Computed values

crystal  space group  system  theory  remark  result
MgPtF6  R-3  electron carriers  r2SCAN + spin-orbit coupling  The electrons are so heavy that they may hop rather than move in bands, which the calculation assumes  maximum PF/τ at 300 K 16 ×10¹⁰ W/(m K² s); maximum PF/τ at 600 K 17 ×10¹⁰ W/(m K² s); maximum PF/τ at 900 K 14 ×10¹⁰ W/(m K² s)
Nb2SbO7F  Cmmm  electron carriers  r2SCAN + spin-orbit coupling  -  (S²σ/τ)_max at T = 300 K subject to abs(S) ≥ 100 μV/K 14 ×10¹⁰ W/(m K² s)
monoclinic aluminum orthoniobate  C2/m  hole transport  HSE06 + spin-orbit coupling  -  maximum PF/τ at 300 K 15 ×10¹⁰ W/(m K² s); maximum PF/τ at 600 K 26 ×10¹⁰ W/(m K² s); maximum PF/τ at 900 K 30 ×10¹⁰ W/(m K² s)
CdZnTe2  Cm  electron carriers  HSE06 + spin-orbit coupling  -  (S²σ/τ)_max at T = 900 K subject to abs(S) ≥ 100 μV/K 6.8 ×10¹⁰ W/(m K² s)
Hg2GeSe4  I-4  electrons  r2SCAN + spin-orbit coupling  The undoped crystal's own electrons and holes change the coefficient by 10 μV/K or more up to 10¹⁸ per cm³ at 900 K, and the second set's often at heavier doping and lower temperature too. Those values hang on the gap, and on giving electrons and holes the same relaxation time. r2SCAN usually makes a gap too narrow. HSE06 gives these bands a gap of 1.14 eV  maximum PF/τ at 300 K 1.2 ×10¹⁰ W/(m K² s); maximum PF/τ at 600 K 3.2 ×10¹⁰ W/(m K² s); maximum PF/τ at 900 K 6.7 ×10¹⁰ W/(m K² s)
HfZrON2  I4mm  holes  r2SCAN + spin-orbit coupling  -  maximum PF/τ at 300 K 46 ×10¹⁰ W/(m K² s); maximum PF/τ at 600 K 88 ×10¹⁰ W/(m K² s); maximum PF/τ at 900 K 120 ×10¹⁰ W/(m K² s)
antiperovskite Y3InC  -  electron carriers  r2SCAN + spin-orbit coupling  The undoped crystal's own electrons and holes change the coefficient by 10 μV/K or more up to 10²⁰ per cm³ at 300 K, up to 10²⁰ at 600 K and up to 10²¹ at 900 K, and the second set's often at heavier doping and lower temperature too. Those values hang on the overlap, and on giving electrons and holes the same relaxation time. r2SCAN can close a real gap. HSE06 gives these bands no gap  maximum PF/τ at 300 K 4.5 ×10¹⁰ W/(m K² s); maximum PF/τ at 600 K 16 ×10¹⁰ W/(m K² s); maximum PF/τ at 900 K 29 ×10¹⁰ W/(m K² s)
LiBrO4·3H2O  P63mc  hole transport  r2SCAN + spin-orbit coupling  -  maximum PF/τ at 300 K 11 ×10¹⁰ W/(m K² s); maximum PF/τ at 600 K 17 ×10¹⁰ W/(m K² s); maximum PF/τ at 900 K 20 ×10¹⁰ W/(m K² s)
rock-salt BaS  Fm-3m  electrons  HSE06 + spin-orbit coupling  -  maximum PF/τ at 300 K 10 ×10¹⁰ W/(m K² s); maximum PF/τ at 600 K 29 ×10¹⁰ W/(m K² s); maximum PF/τ at 900 K 53 ×10¹⁰ W/(m K² s)
cadmium hydroxide chloride  P63mc  hole transport  r2SCAN + spin-orbit coupling  -  maximum PF/τ at 300 K 45 ×10¹⁰ W/(m K² s); maximum PF/τ at 600 K 65 ×10¹⁰ W/(m K² s); maximum PF/τ at 900 K 70 ×10¹⁰ W/(m K² s)
CsNbN2  Fd-3m  hole transport  HSE06 + spin-orbit coupling  -  maximum PF/τ at 300 K 37 ×10¹⁰ W/(m K² s); maximum PF/τ at 600 K 60 ×10¹⁰ W/(m K² s); maximum PF/τ at 900 K 73 ×10¹⁰ W/(m K² s)
tetragonal SrSnO3  I4/mcm  holes  HSE06 + spin-orbit coupling  -  maximum PF/τ at 300 K 31 ×10¹⁰ W/(m K² s); maximum PF/τ at 600 K 55 ×10¹⁰ W/(m K² s); maximum PF/τ at 900 K 65 ×10¹⁰ W/(m K² s)
Cu2BeSiSe4  I-42m  electron carriers  HSE06 + spin-orbit coupling  -  (S²σ/τ)_max at T = 600 K subject to abs(S) ≥ 100 μV/K 19 ×10¹⁰ W/(m K² s)
Ba2MgAs2  Cmc21  electron carriers  r2SCAN + spin-orbit coupling  -  maximum PF/τ at 300 K 4.3 ×10¹⁰ W/(m K² s); maximum PF/τ at 600 K 15 ×10¹⁰ W/(m K² s); maximum PF/τ at 900 K 28 ×10¹⁰ W/(m K² s)
Ca3WO6  C2/m  electrons  r2SCAN + spin-orbit coupling  -  maximum PF/τ at 300 K 13 ×10¹⁰ W/(m K² s); maximum PF/τ at 600 K 27 ×10¹⁰ W/(m K² s); maximum PF/τ at 900 K 34 ×10¹⁰ W/(m K² s)
BaAu2GeSe2S2  C2  electrons  r2SCAN + spin-orbit coupling  The undoped crystal's own electrons and holes change the coefficient by 10 μV/K or more up to 10¹⁸ per cm³ at 900 K, and the second set's often at heavier doping and lower temperature too. Those values hang on the gap, and on giving electrons and holes the same relaxation time. r2SCAN usually makes a gap too narrow. HSE06 gives these bands a gap of 1.38 eV  maximum PF/τ at 300 K 5.3 ×10¹⁰ W/(m K² s); maximum PF/τ at 600 K 14 ×10¹⁰ W/(m K² s); maximum PF/τ at 900 K 26 ×10¹⁰ W/(m K² s)
KTlO  C2/m  hole transport  HSE06 + spin-orbit coupling  -  maximum PF/τ at 300 K 11 ×10¹⁰ W/(m K² s); maximum PF/τ at 600 K 26 ×10¹⁰ W/(m K² s); maximum PF/τ at 900 K 39 ×10¹⁰ W/(m K² s)
CaBi6O4(PO4)4  P-1  holes  HSE06 + spin-orbit coupling  The holes are so heavy that they may hop rather than move in bands, which the calculation assumes  maximum PF/τ at 300 K 8.1 ×10¹⁰ W/(m K² s); maximum PF/τ at 600 K 9.4 ×10¹⁰ W/(m K² s); maximum PF/τ at 900 K 11 ×10¹⁰ W/(m K² s)
Be2(BO3)F  R-3c  electron carriers  HSE06 + spin-orbit coupling  -  maximum PF/τ at 600 K 9.4 ×10¹⁰ W/(m K² s); maximum PF/τ at 900 K 17 ×10¹⁰ W/(m K² s)
TiNb3O6  R-3  hole transport  r2SCAN+U + spin-orbit coupling  The undoped crystal's own electrons and holes change the coefficient by 10 μV/K or more up to 10¹⁸ per cm³ at 600 K and up to 10²⁰ at 900 K, and the second set's often at heavier doping and lower temperature too. Those values hang on the gap, and on giving electrons and holes the same relaxation time. HSE06 gives these bands a gap of 1.36 eV  maximum PF/τ at 300 K 9.6 ×10¹⁰ W/(m K² s); maximum PF/τ at 600 K 16 ×10¹⁰ W/(m K² s); maximum PF/τ at 900 K 16 ×10¹⁰ W/(m K² s)
BaLaCuTeS2  Cmcm  electron carriers  r2SCAN + spin-orbit coupling  -  maximum PF/τ at 300 K 4.5 ×10¹⁰ W/(m K² s); maximum PF/τ at 600 K 12 ×10¹⁰ W/(m K² s); maximum PF/τ at 900 K 20 ×10¹⁰ W/(m K² s)
yttrium orthoborate  Cmcm  electron carriers  r2SCAN + spin-orbit coupling  -  maximum PF/τ at 300 K 11 ×10¹⁰ W/(m K² s); maximum PF/τ at 600 K 26 ×10¹⁰ W/(m K² s); maximum PF/τ at 900 K 38 ×10¹⁰ W/(m K² s)
NaSb  P21/c  hole transport  r2SCAN + spin-orbit coupling  The undoped crystal's own electrons and holes change the coefficient by 10 μV/K or more up to 10¹⁸ per cm³ at 600 K and up to 10¹⁹ at 900 K, and the second set's often at heavier doping and lower temperature too. Those values, of which some even have their sign reversed, hang on the gap, and on giving electrons and holes the same relaxation time. r2SCAN usually makes a gap too narrow. HSE06 gives these bands a gap of 0.89 eV  maximum PF/τ at 300 K 13 ×10¹⁰ W/(m K² s); maximum PF/τ at 600 K 24 ×10¹⁰ W/(m K² s); maximum PF/τ at 900 K 28 ×10¹⁰ W/(m K² s)
Ca2MgAs2  Cmc21  holes  HSE06 + spin-orbit coupling  -  maximum PF/τ at 300 K 5.4 ×10¹⁰ W/(m K² s); maximum PF/τ at 600 K 16 ×10¹⁰ W/(m K² s); maximum PF/τ at 900 K 31 ×10¹⁰ W/(m K² s)
CaFe2O4-type strontium scandate  -  hole transport  r2SCAN + spin-orbit coupling  -  maximum PF/τ at 300 K 14 ×10¹⁰ W/(m K² s); maximum PF/τ at 600 K 26 ×10¹⁰ W/(m K² s); maximum PF/τ at 900 K 33 ×10¹⁰ W/(m K² s)
Zn3Ti2O7  Cmc21  hole transport  r2SCAN + spin-orbit coupling  -  maximum PF/τ at 300 K 12 ×10¹⁰ W/(m K² s); maximum PF/τ at 600 K 23 ×10¹⁰ W/(m K² s); maximum PF/τ at 900 K 26 ×10¹⁰ W/(m K² s)
laurionite-type barium chloride hydroxide  -  electron carriers  r2SCAN + spin-orbit coupling  -  (S²σ/τ)_max at T = 300 K subject to abs(S) ≥ 100 μV/K 3.2 ×10¹⁰ W/(m K² s); (S²σ/τ)_max at T = 600 K subject to abs(S) ≥ 100 μV/K 8.8 ×10¹⁰ W/(m K² s)
sulvanite-type copper tantalum sulfide  P-43m  electron carriers  HSE06 + spin-orbit coupling  -  maximum PF/τ at 300 K 17 ×10¹⁰ W/(m K² s); maximum PF/τ at 600 K 33 ×10¹⁰ W/(m K² s); maximum PF/τ at 900 K 40 ×10¹⁰ W/(m K² s)
Ag2AuAsS4  I-4  electrons  HSE06 + spin-orbit coupling  -  maximum PF/τ at 300 K 1.4 ×10¹⁰ W/(m K² s); maximum PF/τ at 600 K 3.9 ×10¹⁰ W/(m K² s); maximum PF/τ at 900 K 10 ×10¹⁰ W/(m K² s)
C6H12O14P2Zn  P-1  holes  r2SCAN + spin-orbit coupling  The holes are so heavy that they may hop rather than move in bands, which the calculation assumes  maximum PF/τ at 300 K 5.1 ×10¹⁰ W/(m K² s); maximum PF/τ at 600 K 5.5 ×10¹⁰ W/(m K² s); maximum PF/τ at 900 K 4.5 ×10¹⁰ W/(m K² s)
SrGeSe2  Pmc21  electron carriers  r2SCAN + spin-orbit coupling  The undoped crystal's own electrons and holes change the coefficient by 10 μV/K or more up to 10¹⁸ per cm³ at 900 K, and the second set's often at heavier doping and lower temperature too. Those values hang on the gap, and on giving electrons and holes the same relaxation time. r2SCAN usually makes a gap too narrow. HSE06 gives these bands a gap of 1.07 eV  maximum PF/τ at 300 K 3.9 ×10¹⁰ W/(m K² s); maximum PF/τ at 600 K 13 ×10¹⁰ W/(m K² s); maximum PF/τ at 900 K 25 ×10¹⁰ W/(m K² s)
Ba2ZnAsN  P21/m  electron carriers  r2SCAN + spin-orbit coupling  The undoped crystal's own electrons and holes change the coefficient by 10 μV/K or more up to 10¹⁹ per cm³ at 900 K, and the second set's often at heavier doping and lower temperature too. Those values hang on the gap, and on giving electrons and holes the same relaxation time. r2SCAN usually makes a gap too narrow. HSE06 gives these bands a gap of 1.31 eV  maximum PF/τ at 300 K 16 ×10¹⁰ W/(m K² s); maximum PF/τ at 600 K 36 ×10¹⁰ W/(m K² s); maximum PF/τ at 900 K 52 ×10¹⁰ W/(m K² s)